crystal	symmetry	theory	volume of the unit cell [Å³]	number of atoms in the cell
AlF2Br	C2/m	rev-vdW-DF2	336.6	16